Calculated properties

r2SCAN+U+rVV10 predicts that CuMn3Br8 (C2/m, #12) has a number of 3d electrons per copper atom in filled states of 9.5, a normalized first moment of the occupied Cu 3d projected density of states about the VBM of -2.42 eV, a number of 3d electrons per manganese atom in filled states of 5.2, a normalized first moment of the occupied Mn 3d projected density of states about the VBM of -3.39 eV, a number of 4p electrons per bromine atom in filled states of 5.5 and a normalized first moment of the occupied Br 4p projected density of states about the VBM of -2.44 eV. r²SCAN predicts that MgRh2Cu (C2/m) has a R(450 nm) of 59 %, a R(550 nm) of 65 %, a R(633 nm) of 66 % and a R(650 nm) of 66 %.